ordered CdS0.5Se0.5 (P3m1) | PBEsol on HSE06 bands + spin-orbit coupling | orientation-averaged electron mobility at 300 K: 506.7 cm² V⁻¹ s⁻¹ | basal-plane electron mobility at 300 K: 513.8 cm² V⁻¹ s⁻¹ | electron mobility (∥ c, 300 K): 492.6 cm² V⁻¹ s⁻¹ | p-type carrier mobility at 300 K (orientational average): 44.47 cm² V⁻¹ s⁻¹ | basal-plane hole mobility at 300 K: 58.69 cm² V⁻¹ s⁻¹ | hole mobility along the c axis at 300 K: 16.03 cm² V⁻¹ s⁻¹